Calculated properties

PET-OMat-S (machine-learned potential) gives CaBe2Ge2-type Ir$_2$YSi$_2$ a unit cell volume (10 atoms) of 168.3 Å³.